{"formula": "YZn3Ga2", "sg": "Immm", "xc": "r2SCAN meta-GGA", "ΔE_hull [meV per atom]": 92, "atomization energy per atom [eV per atom]": 2.72, "N(E_F) [per eV per atom]": 0.22, "Sommerfeld constant without mass enhancement [mJ/(mol K²)]": 3.18, "mass density [g/cm3]": 6.61}
{"formula": "MgAgAu", "sg": "Imm2, No. 44", "xc": "r2SCAN meta-GGA", "ΔE_hull [meV per atom]": 72, "atomization energy per atom [eV per atom]": 3.00, "N(E_F) [per eV per atom]": 0.29, "Sommerfeld constant without mass enhancement [mJ/(mol K²)]": 2.07, "mass density [g/cm3]": 10.37, "DFT+SOC formation energy [eV per atom]": -0.338}
{"formula": "scandium thiophosphate (ScPS4)", "sg": "P-1, No. 2", "xc": "r²SCAN+rVV10", "S_vib(50 K) [J/(mol K)]": 13.2, "S_vib(100 K) [J/(mol K)]": 43.2, "S_vib(200 K) [J/(mol K)]": 103.8, "S_vib(298 K) [J/(mol K)]": 150.6, "S_vib(600 K) [J/(mol K)]": 246.0, "S_vib(1000 K) [J/(mol K)]": 320.4}
{"formula": "RuWO5", "sg": "Pmma, No. 51", "case": "(100) slab, 3.8 Å thick film", "xc": "PBEsol+DMFT", "electronic specific heat coefficient [mJ/(mol K²)]": 13.853}
{"formula": "MnAu2Zn3", "sg": "Cmmm, No. 65", "xc": "r2SCAN meta-GGA", "ΔE_hull [meV per atom]": 25, "atomization energy per atom [eV per atom]": 2.63, "N(E_F) [per eV per atom]": 0.28, "Sommerfeld constant without mass enhancement [mJ/(mol K²)]": 4.02, "mass density [g/cm3]": 11.75, "DFT+SOC formation energy [eV per atom]": -0.223}
{"formula": "PtNi3", "sg": "I4/mmm, No. 139", "case": "(100) slab, 5.4 Å thick film", "xc": "PBEsol+DMFT", "electronic specific heat coefficient [mJ/(mol K²)]": 107.92}
{"formula": "LiLa2FeO6", "sg": "R-3, No. 148", "xc": "harmonic phonons (r²SCAN, with PBEsol+U's Born charges)", "ratio of the frequencies just above and just below the lowest phonon gap in r2SCAN (1 for a gapless spectrum)": 1.07, "zero-point energy (r2SCAN) [meV per atom]": 62.6, "S_vib(298 K, r2SCAN) [J/(mol K)]": 207, "molar heat capacity at constant volume at 298 K (harmonic, r²SCAN) [J/(mol K)]": 195}
{"formula": "CaSc3S4", "sg": "Cmmm", "xc": "r2SCAN meta-GGA", "ΔE_hull [meV per atom]": 52, "atomization energy per atom [eV per atom]": 5.40, "N(E_F) [per eV per atom]": 0.48, "Sommerfeld constant without mass enhancement [mJ/(mol K²)]": 9.04, "mass density [g/cm3]": 3.36}
{"formula": "SrPd6Si6", "sg": "Ibam", "xc": "r2SCAN meta-GGA", "ΔE_hull [meV per atom]": 0.0, "atomization energy per atom [eV per atom]": 4.81, "N(E_F) [per eV per atom]": 0.27, "Sommerfeld constant without mass enhancement [mJ/(mol K²)]": 8.3, "mass density [g/cm3]": 7.30}
{"formula": "Y4GaAsSe2", "sg": "P2/m, No. 10", "xc": "r2SCAN meta-GGA", "ΔE_hull [meV per atom]": 33, "atomization energy per atom [eV per atom]": 5.09, "N(E_F) [per eV per atom]": 0.20, "Sommerfeld constant without mass enhancement [mJ/(mol K²)]": 3.84, "mass density [g/cm3]": 5.51}
{"formula": "PbO2", "sg": "C2/m", "xc": "r2SCAN meta-GGA", "isochoric heat capacity C_V at T = 50 K [J/(mol K)]": 14.4, "isochoric heat capacity C_V at T = 100 K [J/(mol K)]": 29.4, "isochoric heat capacity C_V at T = 200 K [J/(mol K)]": 50.4, "isochoric heat capacity C_V at T = 298 K [J/(mol K)]": 60.9, "isochoric heat capacity C_V at T = 600 K [J/(mol K)]": 70.8, "isochoric heat capacity C_V at T = 1000 K [J/(mol K)]": 73.2, "lab value": "PbO2 (P42/mnm): heat capacity = 64.64 J/(mol K) (298 K)"}
{"formula": "SmPdIn", "sg": "P-62m, No. 189", "xc": "r2SCAN meta-GGA", "ΔE_hull [meV per atom]": 0.0, "N(E_F) [per eV per atom]": 0.88, "Sommerfeld constant without mass enhancement [mJ/(mol K²)]": 6.24, "mass density [g/cm3]": 9.13}